DFT results

NiSnO3 (nickel(II) stannate) (No. 155) by HSE06 -> unit cell volume (hexagonal axes, 30 atoms) 332.7 Å³
Ca3(PO4)2 (tricalcium orthophosphate) (No. 166) by r2SCAN -> unit cell volume (hexagonal axes) 443.8 Å³, number of atoms in the cell 39
In7AlAs8 (No. 216) by r2SCAN+rVV10 -> unit cell volume (64 atoms) 1752 Å³
NiPt (No. 166) by r2SCAN -> unit cell volume (hexagonal axes) 80.34 Å³, number of atoms in the cell 6
Mn5SiB2 (No. 140) by r2SCAN -> unit cell volume 324.2 Å³, number of formula units Z 4, volume per atom 10.13 Å³
HfTiNi2Cu2Al2 (No. 115) by r2SCAN -> unit cell volume 108.3 Å³, number of formula units Z 1
Cs2SnO3 (cesium stannate) (No. 63) by r2SCAN -> unit cell volume (24 atoms) 513.1 Å³, volume per atom 21.38 Å³
TiNiGa (No. 189) by r2SCAN -> unit cell volume (Z = 3) 122.6 Å³
SrAl2O4 (strontium monoaluminate) (No. 4) by SCAN -> unit cell volume (Z = 4) 380.2 Å³
La2MgAg4Sn3 (P-4m2) by r2SCAN -> unit cell volume (10 atoms) 242.2 Å³, volume per atom 24.22 Å³
KBa2ReO6 (No. 225) by PBEsol -> unit cell volume (Z = 4) 634.9 Å³, volume per atom 15.87 Å³
RhO(OH) (rhodium(III) oxide hydroxide) (No. 160) by optB86b-vdW -> unit cell volume (hexagonal axes, 12 atoms) 111.7 Å³
Nb4AsN3 (C2) by PBE -> unit cell volume 204.2 Å³, number of formula units Z 2
BaLaFeRuO6 (P-421m) by r2SCAN -> unit cell volume 249.8 Å³, number of atoms in the cell 20, volume per atom 12.49 Å³
Al3GaSb2As2 (No. 42) by PBE -> unit cell volume 857.1 Å³, number of formula units Z 4
PbGe7 (No. 156) by vdW-DF2 -> unit cell volume 236.2 Å³, number of atoms in the cell 8, volume per atom 29.52 Å³